First-principles data

Pt4TiLa2Ge3 (P-4m2) / r2SCAN / total magnetic moment: 0.00 μB per formula unit
Be3AsN (Pm-3m) / r2SCAN / total magnetic moment: 0.00 μB per formula unit
PuPbAg2Br8 (P-1) / r2SCAN+rVV10 / total magnetic moment: 4.00 μB per formula unit
Ca2GdO3 (P-3m1) / r2SCAN / total magnetic moment: 0.00 μB per formula unit
Fe3IrO6 (R-3) / r2SCAN / total magnetic moment: 0.00 μB per formula unit
Pt3VY2 (R-3m) / LDA (remark: another spin order may be lower) / total magnetic moment: 1.17 μB per formula unit
MnPbZnMgO6 (R3) / DD-RSH-CAM (remark: another spin order may be lower) / total magnetic moment: 3.0 μB per formula unit
CoRh2Hf (P4/mmm) / PBEsol / total magnetic moment: 0.51 μB per formula unit
CuZn2CdO4 (Pm) / PBE (remark: doubtful: the cell isn't fully relaxed) / total magnetic moment: 0.00 μB per formula unit
BiSb3Te6 (R3m) / HSE06+D3 / total magnetic moment: 0.00 μB per formula unit
C26H24Cl2CoN8O10S2 (P-1) / r2SCAN+rVV10 / total magnetic moment: 3.00 μB per formula unit
SrNa2C3 (I4/mmm) / r2SCAN / total magnetic moment: 0.00 μB per formula unit
NiCo5Ir4 (P-6m2) / MS-B86bl (remark: another spin order may be lower) / total magnetic moment: 9.99 μB per formula unit
Fr2Pd3Se4 (Fmmm) / r2SCAN / total magnetic moment: 0.00 μB per formula unit
CuPtMg4 (I422) / r2SCAN / total magnetic moment: 0.00 μB per formula unit
WBO4 (I41/a) / r2SCAN+U / total magnetic moment: 0.00 μB per formula unit
Y2MnS4 (Cmc21) / r2SCAN / total magnetic moment: 0.00 μB per formula unit
MnFeSe3 (Cmc2_1) / PBEsol (remark: another spin order may be lower) / total magnetic moment: 2.16 μB per formula unit
Ca3MgTiN4 (P-1) / r2SCAN / total magnetic moment: 0.00 μB per formula unit
ZnAg2La5 (I4/mcm) / r2SCAN / total magnetic moment: 0.57 μB per formula unit
W2NiLi2O8 (P-1) / r2SCAN / total magnetic moment: 0.00 μB per formula unit
TlHfO(AsO4) (Pna21) / r2SCAN / total magnetic moment: 0.00 μB per formula unit
NbTi3O8 (P-4m2) / PBEsol (remark: another spin order may be lower) / total magnetic moment: 0.80 μB per formula unit
ScZr2Co3Sb3 (Imm2) / r2SCAN (remark: the magnetic order is undecided) / total magnetic moment: 0.76 μB per formula unit
Nb4Tl3O8 (P-6m2) / r2SCAN / total magnetic moment: 0.00 μB per formula unit
Au7Ir (Fm-3m) / r2SCAN / total magnetic moment: 0.00 μB per formula unit
Ir3Y4Ge (Pmm2) / r2SCAN / total magnetic moment: 0.00 μB per formula unit
Ca2PtO4 (Pbam) / r2SCAN / total magnetic moment: 0.00 μB per formula unit
Ga4ZnCa (P6/mmm) / r2SCAN / total magnetic moment: 0.00 μB per formula unit
HgIn2Te2 (R-3m) / r2SCAN+rVV10 / total magnetic moment: 0.00 μB per formula unit
PtPdCd2Sm4O12 (P2_1/c) / r2SCAN (remark: 4f moments left out) / total magnetic moment: 0.00 μB per formula unit
CrLiK2H6 (P-3m1) / HSE06 (remark: other calculations of this phase find no net moment) / total magnetic moment: 3.0 μB per formula unit